Simulation summary

Calculations on amorphous Zr68Ta22Al10 oxide with r2SCAN+rVV10 (remark: a learned potential made the glass) yield a mass density (ρ) of 6.113 g/cc, a Young's modulus E of 136.192 GPa, a ⟨CN_cation⟩ of 6.356, an average bond distance of 2.082 angstrom and a ΔE$_{f}$ of -3.472 eV per atom. With r2SCAN+rVV10, we obtain for amorphous As31Ge28Se25Te16 (remark: a learned potential made the glass) a mass density (ρ) of 4.830 g/cc, a Young's modulus E of 24.937 GPa, a mean number of nearest neighbours of 2.887, an average bond distance of 2.496 angstrom and a ΔE$_{f}$ of -0.014 eV per atom. Calculations on PdAg$_{3}$H (palladium silver hydride) in P4/mmm, no. 123 with r²SCAN yield a calculated density of 10.19 g/cc, an energy relative to the most stable decomposition products of 46 meV/atom and a DOS at the Fermi level of 0.15 per eV per atom. Calculations on Ba$_{3}$HfSe$_{5}$ (barium hafnium selenide) in C2/c, no. 15 with r²SCAN yield a calculated density of 5.76 g/cc, an energy relative to the most stable decomposition products of 8 meV/atom and an E$_{coh}$ per atom of 4.93 eV per atom.